DFT results

With r²SCAN, we obtain for trigonal Au2 C3 N3 Ti8 (space group P-3m1) (remark: metallic, and in good metals electrons carry most of the heat) a bulk/shear modulus ratio of 1.83, a v_l of 7.02 km/s, a S-wave velocity V_S of 3.95 km/s, a mean acoustic wave velocity of 4.40 km/s, a characteristic Debye temperature Θ of 577 K and a minimum lattice thermal conductivity of 1.6 W m-1 K-1. With r²SCAN, we obtain for cubic In1 Ir1 Mg1 Rh1 (space group F-43m) (remark: metallic, and in good metals electrons carry most of the heat) a bulk/shear modulus ratio of 1.99, a v_l of 4.96 km/s, a S-wave velocity V_S of 2.72 km/s, a mean acoustic wave velocity of 3.04 km/s, a characteristic Debye temperature Θ of 361 K and a minimum lattice thermal conductivity of 0.93 W m-1 K-1. With r2SCAN+rVV10, we obtain for KFeSe2 (space group C2/c) a bulk/shear modulus ratio of 2.04, a v_l of 3.04 km/s, a S-wave velocity V_S of 1.66 km/s, a mean acoustic wave velocity of 1.85 km/s, a characteristic Debye temperature Θ of 184 K and a minimum lattice thermal conductivity of 0.39 W m-1 K-1. Calculations on tetragonal B2 Co5 Mn2 Si1 (space group P4/mbm) with r²SCAN (remark: metallic, and in good metals electrons carry most of the heat) yield a bulk/shear modulus ratio of 1.78, a v_l of 7.33 km/s, a S-wave velocity V_S of 4.15 km/s, a mean acoustic wave velocity of 4.62 km/s, a characteristic Debye temperature Θ of 641 K and a minimum lattice thermal conductivity of 1.9 W m-1 K-1. With r²SCAN, we obtain for orthorhombic Mo1 P2 Ru3 (space group Pmc21) (remark: metallic, and in good metals electrons carry most of the heat) a bulk/shear modulus ratio of 2.19, a v_l of 6.74 km/s, a S-wave velocity V_S of 3.59 km/s, a mean acoustic wave velocity of 4.01 km/s, a characteristic Debye temperature Θ of 505 K and a minimum lattice thermal conductivity of 1.4 W m-1 K-1. Calculations on orthorhombic Sb4 Sn3 Sr1 (space group Pnma) with r2SCAN+rVV10 (remark: metallic, and in good metals electrons carry most of the heat) yield a bulk/shear modulus ratio of 1.56, a v_l of 3.28 km/s, a S-wave velocity V_S of 1.93 km/s, a mean acoustic wave velocity of 2.14 km/s, a characteristic Debye temperature Θ of 200 K and a minimum lattice thermal conductivity of 0.39 W m-1 K-1. With r²SCAN, we obtain for Au4In3Sn2Sb (space group P3m1) (remark: metallic, and in good metals electrons carry most of the heat) a bulk/shear modulus ratio of 4.96, a v_l of 3.08 km/s, a S-wave velocity V_S of 1.23 km/s, a mean acoustic wave velocity of 1.39 km/s, a characteristic Debye temperature Θ of 144 K and a minimum lattice thermal conductivity of 0.37 W m-1 K-1. With r2SCAN+rVV10, we obtain for Sr2AuP (space group P21/m) a bulk/shear modulus ratio of 1.86, a v_l of 3.69 km/s, a S-wave velocity V_S of 2.06 km/s, a mean acoustic wave velocity of 2.30 km/s, a characteristic Debye temperature Θ of 227 K and a minimum lattice thermal conductivity of 0.48 W m-1 K-1. Calculations on rhombohedral Mn1 O6 Pd1 Sr2 (space group R-3) with r2SCAN+U yield a bulk/shear modulus ratio of 2.46, a v_l of 6.43 km/s, a S-wave velocity V_S of 3.30 km/s, a mean acoustic wave velocity of 3.69 km/s, a characteristic Debye temperature Θ of 485 K and a minimum lattice thermal conductivity of 1.4 W m-1 K-1. With r²SCAN, we obtain for monoclinic Nb5 O15 Sr4 (space group C2/m) (remark: metallic, and in good metals electrons carry most of the heat) a bulk/shear modulus ratio of 1.91, a v_l of 7.82 km/s, a S-wave velocity V_S of 4.34 km/s, a mean acoustic wave velocity of 4.83 km/s, a characteristic Debye temperature Θ of 606 K and a minimum lattice thermal conductivity of 1.6 W m-1 K-1. Calculations on tetragonal Bi2 Sc1 (space group I4/mmm) with r2SCAN+rVV10 (remark: metallic, and in good metals electrons carry most of the heat) yield a bulk/shear modulus ratio of 1.40, a v_l of 2.80 km/s, a S-wave velocity V_S of 1.70 km/s, a mean acoustic wave velocity of 1.87 km/s, a characteristic Debye temperature Θ of 184 K and a minimum lattice thermal conductivity of 0.38 W m-1 K-1. With r²SCAN, we obtain for hexagonal Mg3 Pt1 (space group P63cm) (remark: metallic, and in good metals electrons carry most of the heat) a bulk/shear modulus ratio of 2.69, a v_l of 4.37 km/s, a S-wave velocity V_S of 2.18 km/s, a mean acoustic wave velocity of 2.44 km/s, a characteristic Debye temperature Θ of 274 K and a minimum lattice thermal conductivity of 0.69 W m-1 K-1. Calculations on cubic bismuth iridate (Bi2Ir2O7) (space group Fd-3m) with r²SCAN (remark: metallic, and in good metals electrons carry most of the heat) yield a bulk/shear modulus ratio of 2.30, a v_l of 5.42 km/s, a S-wave velocity V_S of 2.84 km/s, a mean acoustic wave velocity of 3.18 km/s, a characteristic Debye temperature Θ of 407 K and a minimum lattice thermal conductivity of 1.1 W m-1 K-1. With r²SCAN, we obtain for orthorhombic Al1 Ca2 Pt2 (space group Immm) (remark: metallic, and in good metals electrons carry most of the heat) a bulk/shear modulus ratio of 2.18, a v_l of 4.21 km/s, a S-wave velocity V_S of 2.25 km/s, a mean acoustic wave velocity of 2.51 km/s, a characteristic Debye temperature Θ of 270 K and a minimum lattice thermal conductivity of 0.63 W m-1 K-1. In experiments on ZnGeAs2 (I-42d), the transverse speed of sound is 2.73 km/s and the Debye temperature is 263 K (from elastic constants). With r²SCAN, we obtain for ZnGeAs2 (space group R3m) (remark: metallic, and in good metals electrons carry most of the heat) a bulk/shear modulus ratio of 1.97, a v_l of 4.57 km/s, a S-wave velocity V_S of 2.51 km/s, a mean acoustic wave velocity of 2.80 km/s, a characteristic Debye temperature Θ of 294 K and a minimum lattice thermal conductivity of 0.66 W m-1 K-1. Calculations on orthorhombic Fe3 Rh4 Zn1 (space group Pmmm) with r²SCAN (remark: metallic, and in good metals electrons carry most of the heat) yield a bulk/shear modulus ratio of 2.09, a v_l of 5.87 km/s, a S-wave velocity V_S of 3.17 km/s, a mean acoustic wave velocity of 3.54 km/s, a characteristic Debye temperature Θ of 444 K and a minimum lattice thermal conductivity of 1.2 W m-1 K-1. With r2SCAN+rVV10, we obtain for cubic Ag1 Cl6 Rb2 Rh1 (space group Fm-3m) a bulk/shear modulus ratio of 2.39, a v_l of 4.00 km/s, a S-wave velocity V_S of 2.07 km/s, a mean acoustic wave velocity of 2.32 km/s, a characteristic Debye temperature Θ of 237 K and a minimum lattice thermal conductivity of 0.53 W m-1 K-1. With r²SCAN, we obtain for tetragonal Mn5 Ru1 V4 (space group P4/mmm) (remark: metallic, and in good metals electrons carry most of the heat) a bulk/shear modulus ratio of 1.45, a v_l of 5.42 km/s, a S-wave velocity V_S of 3.25 km/s, a mean acoustic wave velocity of 3.60 km/s, a characteristic Debye temperature Θ of 451 K and a minimum lattice thermal conductivity of 1.2 W m-1 K-1. Calculations on CdZnSeS (space group R3m) with r²SCAN yield a bulk/shear modulus ratio of 2.75, a v_l of 4.23 km/s, a S-wave velocity V_S of 2.09 km/s, a mean acoustic wave velocity of 2.35 km/s, a characteristic Debye temperature Θ of 242 K and a minimum lattice thermal conductivity of 0.56 W m-1 K-1. Calculations on tetragonal Ni3 Ru1 Sc4 (space group P4/mmm) with r²SCAN (remark: metallic, and in good metals electrons carry most of the heat) yield a bulk/shear modulus ratio of 2.38, a v_l of 5.67 km/s, a S-wave velocity V_S of 2.94 km/s, a mean acoustic wave velocity of 3.29 km/s, a characteristic Debye temperature Θ of 391 K and a minimum lattice thermal conductivity of 1.0 W m-1 K-1. Calculations on Sc2VPt9 (space group P4/mmm) with r²SCAN (remark: metallic, and in good metals electrons carry most of the heat) yield a bulk/shear modulus ratio of 2.23, a v_l of 4.65 km/s, a S-wave velocity V_S of 2.46 km/s, a mean acoustic wave velocity of 2.75 km/s, a characteristic Debye temperature Θ of 329 K and a minimum lattice thermal conductivity of 0.86 W m-1 K-1. With r²SCAN, we obtain for tetragonal Cr1 F2 Se1 Sn1 (space group P4/mmm) (remark: metallic, and in good metals electrons carry most of the heat) a bulk/shear modulus ratio of 2.11, a v_l of 4.49 km/s, a S-wave velocity V_S of 2.42 km/s, a mean acoustic wave velocity of 2.70 km/s, a characteristic Debye temperature Θ of 306 K and a minimum lattice thermal conductivity of 0.75 W m-1 K-1. Calculations on cubic Mg6 Mn1 O8 (space group Fm-3m) with r2SCAN+U yield a bulk/shear modulus ratio of 1.33, a v_l of 9.04 km/s, a S-wave velocity V_S of 5.54 km/s, a mean acoustic wave velocity of 6.12 km/s, a characteristic Debye temperature Θ of 852 K and a minimum lattice thermal conductivity of 2.5 W m-1 K-1. With r²SCAN, we obtain for cubic Ag6 Ca12 In1 (space group Im-3) (remark: metallic, and in good metals electrons carry most of the heat) a bulk/shear modulus ratio of 2.72, a v_l of 3.47 km/s, a S-wave velocity V_S of 1.72 km/s, a mean acoustic wave velocity of 1.93 km/s, a characteristic Debye temperature Θ of 184 K and a minimum lattice thermal conductivity of 0.39 W m-1 K-1. Calculations on tetragonal Mg2 N1 Sn1 Y1 (space group P4/mmm) with r²SCAN (remark: metallic, and in good metals electrons carry most of the heat) yield a bulk/shear modulus ratio of 1.29, a v_l of 6.11 km/s, a S-wave velocity V_S of 3.77 km/s, a mean acoustic wave velocity of 4.16 km/s, a characteristic Debye temperature Θ of 469 K and a minimum lattice thermal conductivity of 1.1 W m-1 K-1. With r²SCAN, we obtain for La2Au4Ga3Si (space group P-4m2) (remark: metallic, and in good metals electrons carry most of the heat) a bulk/shear modulus ratio of 2.83, a v_l of 3.81 km/s, a S-wave velocity V_S of 1.87 km/s, a mean acoustic wave velocity of 2.10 km/s, a characteristic Debye temperature Θ of 228 K and a minimum lattice thermal conductivity of 0.56 W m-1 K-1. Calculations on tetragonal Cr1 Ir1 O6 Sb1 (space group P42nm) with r2SCAN+U yield a bulk/shear modulus ratio of 2.23, a v_l of 6.97 km/s, a S-wave velocity V_S of 3.69 km/s, a mean acoustic wave velocity of 4.13 km/s, a characteristic Debye temperature Θ of 556 K and a minimum lattice thermal conductivity of 1.6 W m-1 K-1. Calculations on tetragonal Ag1 Al1 Ca1 Ga2 (space group I-4m2) with r²SCAN (remark: metallic, and in good metals electrons carry most of the heat) yield a bulk/shear modulus ratio of 2.00, a v_l of 4.66 km/s, a S-wave velocity V_S of 2.55 km/s, a mean acoustic wave velocity of 2.85 km/s, a characteristic Debye temperature Θ of 313 K and a minimum lattice thermal conductivity of 0.74 W m-1 K-1. Calculations on monoclinic Al2 As4 Ba2 La1 (space group C2/m) with r2SCAN+rVV10 (remark: metallic, and in good metals electrons carry most of the heat) yield a bulk/shear modulus ratio of 1.94, a v_l of 3.97 km/s, a S-wave velocity V_S of 2.19 km/s, a mean acoustic wave velocity of 2.44 km/s, a characteristic Debye temperature Θ of 241 K and a minimum lattice thermal conductivity of 0.51 W m-1 K-1. With r²SCAN, we obtain for wilkmanite (trinickel tetraselenide) (space group C2/m) (remark: metallic, and in good metals electrons carry most of the heat) a bulk/shear modulus ratio of 2.20, a v_l of 4.37 km/s, a S-wave velocity V_S of 2.32 km/s, a mean acoustic wave velocity of 2.59 km/s, a characteristic Debye temperature Θ of 301 K and a minimum lattice thermal conductivity of 0.76 W m-1 K-1. Calculations on half-Heusler HoNiSb with r²SCAN yield a bulk/shear modulus ratio of 1.57, a v_l of 4.52 km/s, a S-wave velocity V_S of 2.65 km/s, a mean acoustic wave velocity of 2.94 km/s, a characteristic Debye temperature Θ of 319 K and a minimum lattice thermal conductivity of 0.72 W m-1 K-1. Calculations on orthorhombic Sb1 Sc1 Te3 (space group Pnma) with r2SCAN+rVV10 yield a bulk/shear modulus ratio of 1.89, a v_l of 2.89 km/s, a S-wave velocity V_S of 1.61 km/s, a mean acoustic wave velocity of 1.79 km/s, a characteristic Debye temperature Θ of 167 K and a minimum lattice thermal conductivity of 0.33 W m-1 K-1.